DFT results

crystal, symmetry, system, functional, mean atomic volume [A^3/atom]
Na2BiIO6, #14, -, DFT-r2SCAN, 13.1
Pt3Si, #12, (100) plane strained biaxially by -2%, PET-OMat-S (machine-learned potential), 15.0
Tl4Sc3USe8, #166, -, r2SCAN+rVV10, 26.8
ScAg5As, P4/mmm, +1% biaxial strain in the (001) plane, DFT-HSE06, 19.8
TaNb3Mo4, #25, -, DFT-HSE06, 16.8
MnNi4Al3, #229, -, DFT-r2SCAN, 11.8
NaCaLaBr6, #143, -, DFT-r2SCAN, 28.3
Hf3PtS4Te4, #10, (100) plane strained biaxially by +1%, r2SCAN+D3(BJ), 26.8